Pt5In [C2/m, #12] by r²SCAN => energy above hull 25 meV/atom, cohesive energy 5.40 eV/atom, states at Fermi level 0.96 per eV per atom, unenhanced Sommerfeld coefficient 13.50 mJ/(mol K²), density 18.96 g/cm³, formation energy with spin-orbit coupling -0.242 eV/atom
Ti4TaSi5 [P4/mmm, #123] by PBEsol+DMFT => electronic heat capacity coefficient γ 16.12 mJ/(mol K²)
C8H4MnO4 [P2/c, #13] by r2SCAN+rVV10 => vibrational entropy (50 K) 19 J/(mol K), vibrational entropy (100 K) 56 J/(mol K), vibrational entropy (200 K) 129 J/(mol K), vibrational entropy (298 K) 194 J/(mol K), vibrational entropy (600 K) 360 J/(mol K), vibrational entropy (1000 K) 525 J/(mol K)
D022 VAl3 [I4/mmm] by r²SCAN => vibrational entropy (50 K) 1.6 J/(mol K), vibrational entropy (100 K) 12.8 J/(mol K), vibrational entropy (200 K) 48.8 J/(mol K), vibrational entropy (298 K) 80.0 J/(mol K), vibrational entropy (600 K) 144.0 J/(mol K), vibrational entropy (1000 K) 193.6 J/(mol K)
Ti8O13 [C2/m] by r2SCAN, harmonic, at constant volume => harmonic heat capacity at 298 K by r2SCAN 397 J/(mol K)
Ti2GeN [R-3m] by PBEsol+DMFT => electronic heat capacity coefficient γ 6.544 mJ/(mol K²)
MnCo4Al5 [R-3m, #166] by r2SCAN, harmonic => ratio of the lowest phonon gap's upper edge to its lower (1 if there is no gap) by r2SCAN 1.08, zero-point energy by r2SCAN 49.1 meV per atom, vibrational entropy at 298 K by r2SCAN 223 J/(mol K)
Sc2CoIn8 [P4/mmm, #123] by PBEsol+DMFT => electronic heat capacity coefficient γ 14.06 mJ/(mol K²)
half-Heusler VCoSn [F-43m, #216] by r²SCAN => isochoric heat capacity (50 K) 13.8 J/(mol K), isochoric heat capacity (100 K) 38.4 J/(mol K), isochoric heat capacity (200 K) 61.5 J/(mol K), isochoric heat capacity (298 K) 68.4 J/(mol K), isochoric heat capacity (600 K) 73.2 J/(mol K), isochoric heat capacity (1000 K) 74.1 J/(mol K)
Ag3TaSe2Te2 [Cmm2, #35] by PET-OMAD-S (machine-learned potential) => lowest optical phonon at the zone centre (negative if imaginary) 36.85 cm⁻¹, mean linear thermal expansion coefficient at 300 K 16.71 10⁻⁶/K, mean Grüneisen parameter at 300 K 0.859, heat capacity at constant pressure at 300 K 194.88 J/(mol K), entropy at 298.15 K 346.24 J/(mol K)
Hf5B2CTe2 [R-3m, #166] by a learned potential, harmonic, on a structure that the potential relaxed and DFT didn't => ratio of the lowest phonon gap's upper edge to its lower (1 if there is no gap) by a learned potential 2.22, zero-point energy by a learned potential 47.1 meV per atom, vibrational entropy at 298 K by a learned potential 281 J/(mol K)
CaIr3Si7 [R-3c] by r²SCAN => energy above hull 0.0 meV/atom, cohesive energy 5.77 eV/atom, states at Fermi level 0.24 per eV per atom, unenhanced Sommerfeld coefficient 6.3 mJ/(mol K²), density 8.10 g/cm³, formation energy with spin-orbit coupling -0.659 eV/atom
amorphous Ge50Sb10Sn5Te35 by r2SCAN+rVV10 (remark: a learned potential made the glass) => vibrational entropy at 300 K 5.22 k_B per atom, zero-point energy 23.1 meV/atom
Rb4MnPu3S8 [R-3m, #166] by r2SCAN+rVV10 => energy above hull 21 meV/atom, cohesive energy 4.40 eV/atom, states at Fermi level 0.54 per eV per atom, unenhanced Sommerfeld coefficient 20.3 mJ/(mol K²), density 5.33 g/cm³, formation energy with spin-orbit coupling -1.743 eV/atom
SrPu3Br8 [R-3m] by r2SCAN+rVV10 => energy above hull 60 meV/atom, cohesive energy 3.98 eV/atom, states at Fermi level 0.11 per eV per atom, unenhanced Sommerfeld coefficient 3.2 mJ/(mol K²), density 5.86 g/cm³, formation energy with spin-orbit coupling -1.823 eV/atom
MnCu4Sn [F-43m] by r²SCAN => energy above hull 5 meV/atom, cohesive energy 3.72 eV/atom, states at Fermi level 0.15 per eV per atom, unenhanced Sommerfeld coefficient 2.10 mJ/(mol K²), density 8.56 g/cm³, formation energy with spin-orbit coupling -0.037 eV/atom